Simulation summary

Calculations on the indium monoselenide/hafnium trisulfide vdW heterojunction with HSE06 with r²SCAN's spin-orbit shift yield a calculated bandgap of the bottom layer of 1.94 eV and a calculated bandgap of the top layer of 2.39 eV.
Calculations on strontium fluoride (111) on a Sb₂TeSe₂(0001) substrate with r²SCAN+rVV10 yield a work of separation per unit area of 0.255 J/m2 and a shortest nearest-neighbor distance across the interface of 3.63 Å.
With r2SCAN, we obtain for USbAs (P4/nmm, #129) a bulk modulus B of 78 GPa.
With r²SCAN+rVV10, we obtain for Sb2As (C2/m) a real part of the dielectric constant at a wavelength of 633 nm of -30 and an imaginary part of the relative permittivity at 633 nm of 20.
Calculations on GaMn₃C₂ (P6₃/mmc, #194) with r²SCAN + spin-orbit coupling yield a magnetic anisotropy energy density of -0.66 MJ/m³ and an E_MAE of -0.087 meV per magnetic atom.
Calculations on AlGa₂In₂Sb₅ (Imm2, #44) with HSE06 yield a calculated minimum direct band gap of 0.738 eV and a hole effective mass (harmonic mean over directions) of 0.100 m_0.
With HSE06, we obtain for a neutral N vacancy (site 1 of 3) in Ta6Nb2CN3 (P2/m) (24-atom cell, from the pure elements) (remark: doubtful: it includes the strain energy of another functional's geometry) an E_form of 2.87 eV.
With r2SCAN, we obtain for ScCoGa2 (Pnma) a 450 nm reflectance of 48 %, a 550 nm reflectance of 54 %, a 633 nm reflectance of 53 % and a 650 nm reflectance of 53 %.
Calculations on stibnite Sb₂S₃ (Pnma, #62) (uniaxially strained by +2% along [001]) with r²SCAN+rVV10 yield a calculated band gap E_g of 1.51 eV. In the lab, unstrained Sb2S3 (orthorhombic, Pnma) shows a band gap of 1.72 eV (298 K, direct).
Calculations on SrGeF₆ (R3̄, #148) with r²SCAN+rVV10 yield a shear modulus μ of 11 GPa and an E of 29 GPa.
With rigid-ion Morse (force field), we obtain for Sn₂Gd₂O₇ (C2/m, #12) an atomic volume of 16.5 Å^3/atom.
With r2SCAN, we obtain for Rh₅ZrMg₄ (P4/mmm, #123) a Fermi-level DOS projected onto Zr 4d orbitals (per eV per Zr atom) of 0.29 and a Fermi-level DOS projected onto Rh 4d orbitals (per eV per Rh atom) of 0.47.
Calculations on Zn₂IrMg (Fm3̄m, #225) with r2SCAN (remark: with spin-orbit coupling) yield an energy above the lowest-energy combination of other phases of 65 meV atom⁻¹.
With r2SCAN, we obtain for Rh₂AgSe₄ (Fd3̄m, #227) an average partial charge on silver by Bader partitioning of 0.33 e, an average partial charge on rhodium by Bader partitioning of 0.34 e and an average partial charge on selenium by Bader partitioning of -0.25 e.
With r²SCAN+rVV10, we obtain for K2Pd3Se4 (Fddd) (at 300 K) a median mean free path Λ of thermal energy carriers of 11 nm, a median speed of heat-carrying phonons of 1.4 km s⁻¹ and a median τ_ph (heat carriers) of 7.5 ps.
With r2SCAN, we obtain for CuTiSi (P6̄2m, #189) a magnitude of C_Q(Cu) of 1.64 MHz and a Cu NQR frequency ν_NQR (highest line) of 0.833 MHz.
With r²SCAN+rVV10, we obtain for VIn₂Te₄ (P3̄m1, #164) (T/K = 300) a grain-interior phonon thermal conductivity parallel to a at 100 nm grain size of 4.5 W/m·K, an intragranular κ_lat along the b axis (grain size 100 nm) of 4.5 W/m·K and a phonon thermal conductivity in the c direction inside one 100 nm grain of 0.57 W/m·K.
Calculations on BaMg2Zn2Sn2 (R-3m) with r2SCAN yield a perceptual lightness L* of 81, a CIE a* of -1, a color parameter b* of -3 and a chroma in the CIE L*a*b* colour space of 3.
With HSE06 + spin-orbit coupling, we obtain for mobile holes (h⁺) in 2H-SnS₂ (P3̄m1, #164) a maximum PF/τ at room temperature of 38 ×10¹⁰ W/(m K² s), a maximum PF/τ at 600 K of 91 ×10¹⁰ W/(m K² s) and a maximum PF/τ at 900 K of 130 ×10¹⁰ W/(m K² s).
Calculations on Hf₂P₂TeSe (Imm2, #44) with MS2 (remark: doubtful: it includes the strain energy of another functional's geometry) yield a formation energy of -1.01 eV atom⁻¹.
With r2SCAN, we obtain for NiCo₃La₂P₄ (P4̄m2, #115) a net magnetization of 0.00 μ_B/atom.
With r2SCAN, we obtain for YCuTe2 (P3m1) (remark: signs depend on the cell's orientation) a second-order nonlinear coefficient d33 of -57.8 pm/V, a second-order nonlinear coefficient d22 of 50.9 pm/V and a second-order nonlinear coefficient d31 of -18.4 pm/V.
With r²SCAN+rVV10, we obtain for C₂H₅N₄O₃PZn (P2₁/c, #14) an in-plane m_e* of 8.9 m_0, a m_e* (DOS) of 11 m_0, an effective density of states in the conduction band at room temperature of 9e+20 cm⁻³, an energy separation between the two lowest conduction bands of 0.00 eV, a hole mass of 22 m_0 and an in-plane hole effective mass of 30 m_0.
With r2SCAN, we obtain for CaLa3Ir (P-1) a formation energy of -0.40 eV atom⁻¹.